DFT results

At the PBEsol level, InGa$_4$P$_2$Sb$_3$ (R3m) shows a unit cell volume (hexagonal axes) of 784.3 Å³, a number of formula units Z of 3 and a volume per atom of 26.14 Å³.
At the r2SCAN level, fcc Cu shows a volume of the unit cell (4 atoms) of 45.87 Å³ and a volume per atom of 11.47 Å³.
According to SevenNet-0 (machine-learned potential), Ba$_2$CaRuFe$_2$O$_9$ (P-3m1) has a unit cell volume of 195.0 Å³, a number of atoms in the cell of 15 and a volume per atom of 13.00 Å³.
According to PBEsol, Ag4Te3 (R-3m) has a cell volume (hexagonal axes, Z = 3) of 492.6 Å³.
At the revTPSS level, ZrMoZn4 (F-43m) shows a unit-cell volume (24 atoms) of 343.9 Å³.
At the PBEsol level, Cd$_3$SSe$_2$ (I-4m2) shows a unit cell volume (Z = 2) of 324.6 Å³.
At the rVV10 level, C4H6O2 (Fdd2) shows a conventional cell volume (96 atoms) of 850.5 Å³.
At the rev-vdW-DF2 level, Pb2CuO2Cl2 (I4/mmm) shows a cell volume (Z = 2) of 254.3 Å³.
At the HSE06 level, Cs$_2$ScAlF$_4$Cl$_4$ (I4/mmm) shows a conventional cell volume of 542.1 Å³, a number of atoms in the cell of 24 and a volume per atom of 22.59 Å³.
According to PBEsol, KPbIClBr (Pmmm) has a cell volume V of 206.0 Å³, a number of atoms in the cell of 5 and a volume per atom of 41.20 Å³.
According to LDA, CaAl$_2$C$_2$ (P-3m1) has a cell volume of 62.12 Å³, a number of formula units Z of 1 and a volume per atom of 12.42 Å³.
At the PBEsol level, TaRhPtCu (F-43m) shows a volume of the conventional unit cell (Z = 4) of 231.5 Å³.
At the r2SCAN level, K$_2$Na$_3$B$_3$ (Pmmm) shows a volume of the conventional unit cell of 1013 Å³ and a number of atoms in the cell of 32.
According to r2SCAN, V$_4$Os$_2$BeGe (Pm) has a unit-cell volume of 102.2 Å³ and a number of atoms in the cell of 8.
At the r2SCAN+rVV10 level, C$_{11}$H$_{14}$O$_8$ (P2$_1$) shows a unit-cell volume (66 atoms) of 611.2 Å³ and a volume per atom of 9.260 Å³.
At the r2SCAN level, Ca2SiGeO6 (Fm-3m) shows a cell volume of 389.1 Å³ and a number of formula units Z of 4.
According to r2SCAN+rVV10, Tl$_2$CdSiTe$_4$ (I-42m) has a unit cell volume (16 atoms) of 503.7 Å³.
According to r2SCAN+U, FeAlF5 (C2/m) has a conventional cell volume of 164.9 Å³, a number of atoms in the cell of 14 and a volume per atom of 11.78 Å³.
According to PBE, HgAlInTe$_2$Se$_2$ (C2) has a cell volume V of 448.1 Å³ and a number of formula units Z of 2.
According to r2SCAN, Hf$_2$Zr$_3$S$_3$ (P-6m2) has a volume of the unit cell (8 atoms) of 155.3 Å³.
According to MACE-MPA-0 (machine-learned potential), Nb$_5$Co$_2$ (I4/mmm) has a unit-cell volume of 224.5 Å³, a number of atoms in the cell of 14 and a volume per atom of 16.04 Å³.
At the r2SCAN+rVV10 level, ZrCuSiAs-type LaZnAsO (P4/nmm) shows a conventional cell volume (8 atoms) of 150.0 Å³.
According to PBE, zinc-blende CdSe (F-43m) has a conventional cell volume (8 atoms) of 241.6 Å³.
According to r2SCAN+rVV10, Bi3PS3Te3 (Pm) has a cell volume of 290.4 Å³ and a number of atoms in the cell of 10.
According to PET-OMat-S (machine-learned potential), Ca2MnNiO6 (P4/mmm) has a volume of the conventional unit cell (Z = 1) of 110.8 Å³.
According to PET-OMat-S (machine-learned potential), Ba2ScTaO6 (P4/mmm) has a unit cell volume of 144.2 Å³ and a number of atoms in the cell of 10.
According to PBEsol, Au8PbGe3 (P-4m2) has a unit-cell volume (12 atoms) of 235.6 Å³.
At the r2SCAN+U level, Ba$_3$Cr$_2$PuO$_9$ (P-3m1) shows a volume of the unit cell (Z = 1) of 203.1 Å³.
According to PBEsol, WNiIrRh (I-4m2) has a conventional cell volume of 107.1 Å³, a number of atoms in the cell of 8 and a volume per atom of 13.39 Å³.
According to r2SCAN+rVV10, TeF$_4$ (I4$_1$/amd) has a unit cell volume of 262.0 Å³, a number of atoms in the cell of 20 and a volume per atom of 13.10 Å³.
At the LDA level, ordered PbS$_{0.25}$Se$_{0.75}$ (P4/mmm) shows a conventional cell volume of 213.9 Å³ and a number of atoms in the cell of 8.
At the PBEsol level, HfSi$_5$C$_3$Ge$_3$ (P3m1) shows a unit cell volume (Z = 1) of 177.9 Å³ and a volume per atom of 14.83 Å³.